KGeTe$_3$ [#2] / HSE / unit cell volume (10 atoms) 377.6 Å³